Calculated properties

monoclinic SnPTe3 (Pc) by r²SCAN+rVV10 => mean Bader charge (Sn) 0.74 e, mean Bader charge (P) -0.18 e, mean Bader charge (Te) -0.19 e
SrCuZnGa2 (I-4m2) by r²SCAN => mean Bader charge (Sr) 1.37 e, mean Bader charge (Cu) -0.38 e, mean Bader charge (Zn) -0.17 e, mean Bader charge (Ga) -0.41 e